{"formula": "1L-MoSi₂N₄/1L-GeI₂", "xc": "r2SCAN+rVV10", "binding energy [meV/Å²]": 14.04, "spacing [Å]": 3.47, "interface dipole [eV]": -0.076}
{"formula": "Bi₂Li₃Sm", "sg": "#164", "xc": "HISS", "magnetic moment [μB per atom]": 0.84}